Computed values

| Compound | Space group | Functional | Remark | Total spin moment [μB per formula unit] |
|---|---|---|---|---|
| tetragonal IrTh2C2 | I4/mmm, no. 139 | vdW-DF3-opt2 | - | 0.00 |
| tetragonal Ni4UB2 | P42/mnm, no. 136 | r2SCAN meta-GGA | - | 1.67 |
| cubic ZrBaO3 | - | r²SCAN+rVV10 | - | 0.00 |
| Pt2NiAg | R-3m | HSE06 hybrid DFT | other calculations of this phase find no net moment | 1.63 |